Task: estimate the r2SCAN with HSE06 band edges result for a C atom occupying a N lattice site in monoclinic ordered Sc₀.₁₂₅Ga₀.₈₇₅N in Cm (Wyckoff 2a (0.69, 0, 0.0), at the chemical potential limit that most favors the defect) (remark: further charges may be stable).
Answer: ΔEf(q = +2) with the Fermi energy at the VBM 2.21 eV, ΔEf(q = 0) with the Fermi energy at the VBM 2.39 eV and ΔEf(q = -1) with the Fermi energy at the VBM 3.51 eV

Q: What does M08-HX give for an In atom occupying an Al lattice site in rhombohedral BiAlO₃ (on 1 of 8 sublattice sites)?
A: The calculated largest gap near EF is 7.026 eV and the calculated electronic gap between occupied and empty levels is 7.026 eV.

Q: What does DFT-PBEsol give for monoclinic Ta₂Nb₄Mo₅W in Cm?
A: The longitudinal wave speed cL in a polycrystal is 5.437 km s⁻¹, the aggregate shear-wave velocity VS is 2.647 km s⁻¹ and the Debye characteristic temperature from elastic data is 349.1 K.

Q: What does DFT-r2SCAN give for orthorhombic Au₄Al in Cmmm?
A: The σ_abs/V for a small spherical nanoparticle in water at λ = 400–700 nm is 25 μm²/μm³ and the σ_abs/V for a small spherical nanoparticle in water at λ = 700–1350 nm is 2.1 μm²/μm³.